We ran r2SCAN+rVV10 on tantalum nickel telluride (TaNi2Te2) (Pnma) and found that its calculated E_g (freestanding monolayer) is 0.00 eV.